Computed values

## C4H12AgN2O6 (space group C2/c)
HSE06+D3(BJ) results
density of states within about 0.4 eV of the Fermi level: 0.108 states/eV per atom

## Nb3Co4B7 (space group Cmcm)
r2SCAN results
bulk modulus: 297 GPa

## Co3TeO8 (space group P1)
HSE06 results
sizes of the largest moments within atomic spheres (O): 0.55 μB
sizes of the largest moments within atomic spheres (Co): 0.19 μB

## K3ZnH5 (space group I4/mcm), holes
r2SCAN with spin–orbit coupling results
Seebeck coefficient at 900 K (doping 1e+18 per cm³): 755 μV/K
Seebeck coefficient at 900 K (doping 1e+19 per cm³): 557 μV/K
Seebeck coefficient at 900 K (doping 1e+20 per cm³): 359 μV/K
Seebeck coefficient at 900 K (doping 1e+21 per cm³): 168 μV/K

## Sr₃SiO₅ (110) with a Ca₃Ti₂O₇ (110) overlayer
r2SCAN+rVV10 results
work of separation: 1.37 J/m²
shortest distance across: 1.82 Å
interface dipole: 2.22 eV

## Tl₂HfSnTe₄ (space group No. 10)
r2SCAN+rVV10 results
energy above hull: 6 meV/atom
cohesive energy: 3.68 eV/atom
density: 7.77 g/cm³
formation energy with spin-orbit coupling: -0.530 eV/atom

## Nb₄VMo (space group No. 164)
PBEsol results
density of states within about 0.2 eV of the Fermi level: 1.301 states/eV per atom
shear modulus (Hill average): 33.53 GPa
Young's modulus (Hill average): 95.15 GPa
elastic constant C11: 236.8 GPa
elastic constant C12: 173.0 GPa
elastic constant C13: 181.7 GPa

## Sr₂PtAu (space group No. 11)
r2SCAN results
mean Bader basin volume (Sr): 20.1 Å³
mean Bader basin volume (Pt): 36.1 Å³
mean Bader basin volume (Au): 34.8 Å³

## SO₂ (space group No. 41), +1% strain applied along the [010] axis
evGW0@r2SCAN results
calculated smallest direct gap: 8.184 eV

## PrNiHg (space group Cmcm), (131) surface, no spin
r2SCAN results
work function: 3.3 eV

## Ru₂PdPt₃ (space group No. 123)
r2SCAN results
calculated band gap: 0.0 eV

## CoAl₂ (space group No. 123)
r2SCAN results
magnetic moment: 0.0 μB/atom

## CaAg₂In (space group No. 123)
PBEsol results
lowest optical phonon at the zone centre (negative if imaginary): 43.66 cm⁻¹

## MgBe₂Se₃(010) (space group No. 9), 17.3 Å thick film
revTPSS results
surface electron affinity: 3.1 eV

## SrSc₂Se₄ (space group No. 10)
HSE06 results
calculated band gap: 1.6 eV

## Bi₈CuAl₇(BO₃)₁₆ (space group No. 1)
r2SCAN0 results
formation energy: -2.4 eV/atom